{"formula": "hexagonal GaSr6N5", "sg": "P6_3/mcm, No. 193", "xc": "HSE06 with spin–orbit coupling", "intrinsic electrical conductivity in the a direction divided by the relaxation time at 900 K [×10¹⁸ per Ω m s]": 0.0075, "ratio of c-axis electrical conductivity to relaxation time at 900 K without doping [×10¹⁸ per Ω m s]": 0.0090}
{"formula": "2H-tungsten diselenide", "sg": "P6_3/mmc, No. 194", "case": "-1.5% uniaxial strain along [11-20]", "experiment": "unstrained WSe2 (2H, P63/mmc): smallest direct gap 1.73 eV", "xc": "HSEsol", "computed direct band gap [eV]": 2.011}
{"formula": "tetragonal ZnCuPt", "sg": "I4mm, No. 107", "xc": "DFT (LDA)", "E_f [eV atom⁻¹]": -0.30}
{"formula": "crystalline Au3Cu on amorphous Al2O3", "xc": "r2SCAN with HSE06 band edges", "remark": "a learned potential made the glass; doubtful", "barrier height ΦBp [eV]": 3.482}
{"formula": "orthorhombic NiMnGe", "sg": "Pnma, No. 62", "xc": "DFT-r2SCAN", "mean atomic volume [A^3/atom]": 13.2}
{"formula": "rhombohedral gallium sesquisulfide", "sg": "R-3m, No. 166", "experiment": "Ga2S3 (β, monoclinic, Cc): size of the birefringence 0.0239 (single crystal); Ga2S3 (γ, F-43m): electronic permittivity 5.8 (298 K, infrared reflectivity)", "xc": "r2SCAN+rVV10 shifted to the HSE06 gap", "n∞": 2.92, "ε_inf": 8.50, "index of refraction n for 589 nm light": 3.01, "Δn (long-wavelength limit)": 0.013, "birefringence (λ = 589 nm)": 0.097, "absorption threshold for vertical transitions at α = 1 μm⁻¹ [eV]": 1.50}
{"formula": "monoclinic Ag2LaTeO6", "sg": "P2_1/c, No. 14", "xc": "DFT-HSE06", "largest absolute integrated magnetization in any Ag atomic sphere [μB]": 0.22, "largest absolute integrated magnetization in any O atomic sphere [μB]": 0.18}
{"formula": "KPuVBr6", "sg": "P-31c", "xc": "r2SCAN+U+rVV10", "magnetic moment at the Pu site [μB]": 4.82, "magnetic moment at the V site [μB]": 2.59}
{"formula": "tetragonal cesium lead tribromide", "case": "holes", "xc": "HSE06 with spin–orbit coupling", "maximum PF/τ at 300 K [×10¹⁰ W/(m K² s)]": 1.7, "maximum PF/τ at 600 K [×10¹⁰ W/(m K² s)]": 4.8, "maximum PF/τ at 900 K [×10¹⁰ W/(m K² s)]": 11}
{"formula": "monoclinic MoTiC", "sg": "Cm, No. 8", "xc": "PET-OMAD-S (machine-learned potential)", "lowest zone-center optical phonon frequency (negative if imaginary) [1/cm]": 140.7}
{"formula": "interface between Ta and AlP(110)", "xc": "DFT-r2SCAN", "interfacial energy per unit area (γ_int) [J/m²]": 0.74}
{"formula": "cubic Si3Sb4", "sg": "Fd-3m, No. 227", "xc": "SCAN", "density of states N(E) averaged over approximately EF ± 0.4 eV [states/eV per atom]": 0.579}